cadmium zinc lead selenide CdZnPbSe4 (I-4, No. 82); r2SCAN; volume of the unit cell (Z = 2) 395.9 Å³